DFT results

Q: What does HISS give for CuIn$_{2}$Mn (P4/mmm) (remark: doubtful: it relaxed to a cell whose proportions differ from the given one's by over 8%; another spin order may be lower)?
A: The magnetic moment is 4.23 μB per formula unit.

Q: What does HISS give for TaTiZn$_{2}$ (P4/mmm)?
A: The total magnetic moment per formula unit is 1.15 μB.

Q: What does DFT (PBEsol) give for Ru2Co4PtGeSi4 (I4mm, no. 107) (remark: another spin order may be lower)?
A: The net moment is 1.66 μB per formula unit.

Q: What does r2SCAN meta-GGA give for CoO$_{9}$Pb$_{3}$Ta$_{2}$ (Cmm2) (remark: another spin order may be lower)?
A: The total magnetic moment is 3.0 μB per formula unit.

Task: estimate the r2SCAN meta-GGA result for LiTe$_{2}$Y (Fd$\bar{3}$m).
Answer: net moment 0.00 μB per formula unit

Q: What does r2SCAN+rVV10 give for CuH$_{5}$O$_{6}$Pb (P1)?
A: The magnetic moment is 0.00 μB/formula unit.

Task: estimate the r2SCAN meta-GGA result for Be$_{2}$H$_{2}$Th (Pmna).
Answer: net moment per formula unit 0.00 μB

Task: estimate the r2SCAN meta-GGA result for H$_{2}$KP (P2$_{1}$/m).
Answer: total spin moment 0.00 μB per formula unit

Q: What does r2SCAN meta-GGA give for NiSe (F$\bar{4}$3m)?
A: The net magnetic moment is 0.00 μB/formula unit.

Q: What does WC give for Co$_{2}$FeZr$_{2}$ (Immm) (remark: other calculations of this phase find no net moment)?
A: The net moment per formula unit is 2.69 μB.

Q: What does r2SCAN meta-GGA give for Sc$_{2}$Sn$_{3}$Ti$_{3}$ (P6$_{3}$/mcm)?
A: The net magnetic moment per formula unit is 0.00 μB.

Q: What does r2SCAN meta-GGA give for YbFe4Sb12 (Im-3)?
A: The net moment per formula unit is 0.00 μB.